Simulation summary

bismuth (P63/mmc) by WC (remark: doubtful: it includes the strain energy of another functional's geometry) → energy relative to the R-3m structure 94.36 meV/atom